DFT results

Sc6PTe3Se2(010) surface (space group C2/m), TeSe termination above 2 Sc | r²SCAN | E_vac − E_F 3.24 eV
MgMnIn4Se8 (space group R3m), (0001) surface, ending in 1.5 Se (out of 4 Se) over In | r2SCAN+rVV10 | E_vac − E_F 5.77 eV